Computed values

Task: estimate the r2SCAN meta-GGA result for Sc₂TiZn in #123.
Answer: density of states within about 0.2 eV of the Fermi level 0.897 states/eV per atom and mean Fermi velocity 2.306 10⁵ m/s

Q: What does r2SCAN meta-GGA give for AgInTeSe in #9?
A: The Frohlich coupling (hole) is 0.34 and the Frohlich coupling (electron) is 0.16.

Task: estimate the r2SCAN meta-GGA result for Al3PAs2 in P3m1.
Answer: lowest optical phonon at the zone centre (negative if imaginary) 49.57 cm⁻¹

Task: estimate the r2SCAN meta-GGA result for InGa3P3Sb in Pm.
Answer: lowest optical phonon at the zone centre (negative if imaginary) 49.23 cm⁻¹

Q: What does r2SCAN meta-GGA give for ZnS in #156?
A: The calculated least direct gap is 2.71 eV.
In the lab, ZnS (sphalerite, F-43m) shows a band gap of 3.7 eV (0 K).

Task: estimate the r2SCAN+rVV10 result for Hf₀.₈₄Mg₀.₁₆O₁.₈₄ glass (remark: a learned potential made the glass).
Answer: harmonic heat capacity (500 K) 0.345 J/(g K) and harmonic heat capacity (600 K) 0.357 J/(g K)

Q: What does r2SCAN meta-GGA give for RbCoHfS3 in P21/m?
A: The calculated band gap is 0.69 eV.

Task: estimate the r2SCAN+rVV10 result for CuGe2Te4 in P-42m.
Answer: resistivity times mean free path along worst axis 26.6 ×10⁻¹⁶ Ω m²

Q: What does r2SCAN meta-GGA give for ZrFe2SiP in I4mm (remark: metallic, and in good metals electrons carry most of the heat)?
A: The bulk over shear modulus is 1.21, the longitudinal sound speed is 6.74 km/s, the transverse sound speed is 4.23 km/s, the mean sound speed is 4.66 km/s, the Debye temperature is 588 K and the minimum lattice thermal conductivity is 1.5 W/(m K).

Q: What does r2SCAN meta-GGA give for ZrNi4Zn in F-43m?
A: The electrons per atom (filled shells, Zr 4d) is 3.4, the band centre from the Fermi level (filled shells, Zr 4d) is -2.99 eV, the electrons per atom (filled shells, Ni 3d) is 8.9, the band centre from the Fermi level (filled shells, Ni 3d) is -2.18 eV, the electrons per atom (filled shells, Zn 3d) is 9.9 and the band centre from the Fermi level (filled shells, Zn 3d) is -7.57 eV.

Q: What does r2SCAN meta-GGA give for substitutional P at the SiO₂/Si(111) interface, Si site, graded interface model (1.95 x 10^14 cm^-2) (remark: a nearly equal site gives another shift; includes band bending; an idealized interface; this method failed its lab check)?
A: The potential step from the dopant (rise of SiO2's bands against Si's) is -0.71 eV.

Q: What does HSE06 hybrid DFT give for La₂Ru₃Co in #166?
A: The largest spin moment on one atom is 1.897 μB.

Q: What does r2SCAN meta-GGA give for Ta7WGe8As8 in P4mm?
A: The volume is 16.8 Å³/atom.

Q: What does r2SCAN meta-GGA give for Gd₂IrO₆ in #19 (for T = 600 K)?
A: The median free path (heat carriers) is 30 nm, the median speed (heat carriers) is 2.4 km/s and the median lifetime (heat carriers) is 11 ps.

Task: estimate the r2SCAN+rVV10 result for a sheet of CoTeI in Pmmn (3 layers).
Answer: cleavage energy 0.32 J/m2

Q: What does HSE06 hybrid DFT give for the (100) surface of BaNd2PtO5 in P4/mbm (ending in Nd over 2 O, from the bulk band edges) (remark: The ionisation energy lies outside the usual range, so it may be wrong; 4f levels left out)?
A: The surface electron affinity is -1.86 eV.

Task: estimate the r2SCAN+U result for NiP₂O₇ in #2.
Answer: energy above hull 222 meV/atom and density 3.00 g/cm³

Q: What does r2SCAN meta-GGA give for Au3Li7 in C2/m (on the lattice of Au3Ag7)?
A: The bulk modulus is 20 GPa.

Q: What does GGA-PBEsol give for La₂RuTiO₆ in #123?
A: The calculated band gap is 0.00 eV.

Task: estimate the r2SCAN+rVV10 result for Na2Ag2CaBr6 in C2/m.
Answer: hole mass (at 15° from [10−1]) 1.6 m_e, hole mass (at 12° from [101]) 4.3 m_e and hole mass (along b) 4.8 m_e

Task: estimate the r2SCAN meta-GGA result for a neutral Li vacancy (VLi) in Li₂RhGa in #216 (lattice site 4a (0 0 0), μ_Li at the Li-rich limit).
Answer: unrelaxed formation energy 1.32 eV and change of net moment 0.0 μB

Q: What does HSE06 hybrid DFT give for C on N's site in SrCaNF in R3m?
A: The transition level above valence band (+1/0) is 1.20 eV, the transition level below conduction band (+1/0) is 1.65 eV, the transition level above valence band (0/-1) is 1.98 eV and the transition level below conduction band (0/-1) is 0.87 eV.

Q: What does r2SCAN meta-GGA give for NiRh₂Ir in #99?
A: The mean Bader charge (Ni) is 0.25 e, the mean Bader charge (Rh) is -0.03 e and the mean Bader charge (Ir) is -0.20 e.

Task: estimate the r2SCAN+U result for Al₂WO₆ in #162.
Answer: bulk modulus 271 GPa